{"compound": "Y2CI2", "space_group": "No. 164", "method": "PBE", "cell volume (5 atoms) [Å³]": 152.6}
{"compound": "ZrSe2", "space_group": "R-3m", "method": "LDA", "cell volume (hexagonal axes, 9 atoms) [Å³]": 222.7, "volume per atom [Å³]": 24.75}
{"compound": "NbRu2Mn", "space_group": "No. 225", "method": "SevenNet-0 (machine-learned potential)", "cell volume (16 atoms) [Å³]": 240.1, "volume per atom [Å³]": 15.01}
{"compound": "NaAgZnSiTe4", "space_group": "I-4", "method": "PET-OMat-S (machine-learned potential)", "cell volume [Å³]": 516.8, "number of atoms in the cell": 16}
{"compound": "Ge6STe5", "space_group": "C2/m", "method": "MACE-MPA-0 (machine-learned potential)", "cell volume [Å³]": 622.1, "number of atoms in the cell": 24}
{"compound": "LaNaOSe", "space_group": "No. 129", "method": "LDA", "cell volume [Å³]": 160.2, "number of formula units Z": 2}
{"compound": "ScMgSi", "space_group": "No. 139", "method": "r²SCAN", "cell volume (Z = 4) [Å³]": 230.5}
{"compound": "LiBaAs2", "space_group": "No. 62", "method": "r²SCAN+rVV10", "cell volume [Å³]": 398.2, "number of atoms in the cell": 16}
{"compound": "Li2SbNbO6", "space_group": "R-3", "method": "LDA", "cell volume (hexagonal axes, Z = 3) [Å³]": 305.0, "volume per atom [Å³]": 10.17}
{"compound": "In6N3S2O", "space_group": "C2/m", "method": "r²SCAN", "cell volume (24 atoms) [Å³]": 385.0}
{"compound": "GeSc2S2Te2", "space_group": "No. 119", "method": "PET-OMAD-S (machine-learned potential)", "cell volume (14 atoms) [Å³]": 339.8, "volume per atom [Å³]": 24.27}
{"compound": "Cr(SO4)F", "space_group": "C2/c", "method": "r²SCAN+U", "cell volume [Å³]": 320.6, "number of atoms in the cell": 28}
{"compound": "Ca3Rh2P2", "space_group": "Pbcm", "method": "r²SCAN", "cell volume [Å³]": 554.7, "number of atoms in the cell": 28}
{"compound": "UCo4Ga", "space_group": "No. 216", "method": "HSE06", "cell volume [Å³]": 302.7, "number of atoms in the cell": 24}
{"compound": "PO2", "space_group": "P21/c", "method": "rev-vdW-DF2", "cell volume (Z = 4) [Å³]": 153.4, "volume per atom [Å³]": 12.78}
{"compound": "ordered MoS0.5Se1.5", "space_group": "No. 44", "method": "LDA", "cell volume (24 atoms) [Å³]": 455.8}
{"compound": "ordered Sr0.5Ca0.5O", "space_group": "No. 166", "method": "r²SCAN", "cell volume (hexagonal axes) [Å³]": 185.2, "number of atoms in the cell": 12}
{"compound": "NaAlH4", "space_group": "I41/a", "method": "r²SCAN+D3(BJ)-ATM", "cell volume (Z = 4) [Å³]": 263.8}
{"compound": "C-type Sc2O3", "method": "r²SCAN", "cell volume [Å³]": 951.2, "number of atoms in the cell": 80}
{"compound": "Sc2BiAlO6", "space_group": "P-6m2", "method": "r²SCAN", "cell volume [Å³]": 128.8, "number of formula units Z": 1}
{"compound": "Ho2Rh3Ga", "space_group": "No. 166", "method": "r²SCAN", "cell volume (hexagonal axes) [Å³]": 314.8, "number of formula units Z": 3}
{"compound": "chalcopyrite LiInTe2", "method": "r²SCAN+rVV10", "cell volume [Å³]": 522.6, "number of formula units Z": 4}
{"compound": "Ru", "method": "MACE-MPA-0 (machine-learned potential)", "cell volume (2 atoms) [Å³]": 27.73}
{"compound": "orthorhombic SrPbO3", "space_group": "No. 62", "method": "r²SCAN+rVV10", "cell volume [Å³]": 292.0, "number of atoms in the cell": 20, "volume per atom [Å³]": 14.60}
{"compound": "NaAg2Bi3Se6", "space_group": "No. 12", "method": "r²SCAN+rVV10", "cell volume (Z = 2) [Å³]": 598.8}
{"compound": "CaAgSb", "space_group": "P63mc", "method": "PBEsol+D3(BJ)", "cell volume [Å³]": 136.1, "number of atoms in the cell": 6, "volume per atom [Å³]": 22.69}
{"compound": "Mo3Ru2Cu3", "space_group": "R32", "method": "HISS", "cell volume (hexagonal axes, Z = 3) [Å³]": 328.0}
{"compound": "PdCu2Sn2", "space_group": "P-6m2", "method": "PBEsol", "cell volume [Å³]": 88.40, "number of formula units Z": 1, "volume per atom [Å³]": 17.68}
{"compound": "NaBaOsH7", "space_group": "No. 1", "method": "r²SCAN", "cell volume (Z = 1) [Å³]": 128.0}
{"compound": "SiSe2", "space_group": "No. 14", "method": "r²SCAN+rVV10", "cell volume (12 atoms) [Å³]": 319.2}
{"compound": "BeSnAs2", "space_group": "No. 160", "method": "PBEsol", "cell volume (hexagonal axes) [Å³]": 264.5, "number of formula units Z": 3, "volume per atom [Å³]": 22.04}
{"compound": "Si2CN4", "space_group": "No. 176", "method": "r²SCAN+rVV10", "cell volume (42 atoms) [Å³]": 470.0}